Calculations on TlCdCsP2 (C2/m) with PET-MAD-S 1.6 (machine-learned potential) yield a volume of the unit cell of 641.2 Å³ and a number of formula units Z of 4.

With r2SCAN, we obtain for NiAs-type CuSn (P63/mmc) a volume of the unit cell of 74.40 Å³ and a number of formula units Z of 2.

Calculations on Cu2CoSnS4 (I-42m) with r2SCAN+D3 yield a volume of the unit cell (16 atoms) of 304.3 Å³.

With r2SCAN, we obtain for AlInCu (P4/nmm) a volume of the unit cell (Z = 2) of 108.7 Å³.

With PBEsol, we obtain for Mn4CoFe (P21/m) (remark: doubtful) a volume of the unit cell of 125.6 Å³ and a number of formula units Z of 2.

With PBEsol, we obtain for CaAuAgSi2 (F222) a volume of the unit cell (Z = 4) of 369.1 Å³.

With r2SCAN, we obtain for V3Se4 (P63/m) a volume of the unit cell (14 atoms) of 300.0 Å³.

With r2SCAN, we obtain for Ca2AsTe (C2/m) a volume of the unit cell of 485.6 Å³ and a number of formula units Z of 4.